* Mg₂NbMoO₆ (space group R3, #146), evaluated at temperature T = 600 K: r²SCAN+U cubic force at classical thermal amplitudes (% of harmonic) 22, four-phonon percentage of the total scattering rate of heat-carrying phonons 11, coherence contribution to lattice thermal conductivity in percent 16
* ZnScRhO₄ (space group Imma, #74), evaluated at temperature T = 600 K: r2SCAN cubic force at classical thermal amplitudes (% of harmonic) 24, four-phonon percentage of the total scattering rate of heat-carrying phonons 12, coherence contribution to lattice thermal conductivity in percent 5
* La4N2Te3 (space group C2/m), at 600 K: r²SCAN+rVV10 cubic force at classical thermal amplitudes (% of harmonic) 22, four-phonon percentage of the total scattering rate of heat-carrying phonons 16, coherence contribution to lattice thermal conductivity in percent 13
* AgPdF₆ (space group P1̄, #2), evaluated at temperature T = 300 K: r2SCAN cubic force at classical thermal amplitudes (% of harmonic) 19, four-phonon percentage of the total scattering rate of heat-carrying phonons 13, coherence contribution to lattice thermal conductivity in percent 9